Simulation summary

Formula & Symmetry & Functional & Result \\
\hline
RbAgMnF6 & Imma & PBE+U & unit cell volume (36 atoms) 601.6 Å³ \\
Sn$_4$Cd$_3$HgSe$_8$ & R3m & HSE06+D3 & unit-cell volume (hexagonal axes) 1476 Å³; number of atoms in the cell 48 \\
orthorhombic silicon disulfide & Ibam & vdW-DF-cx & unit-cell volume (Z = 4) 291.1 Å³ \\
InGa & C2/m & PET-OMat-S (machine-learned potential) & cell volume 94.44 Å³; number of atoms in the cell 4 \\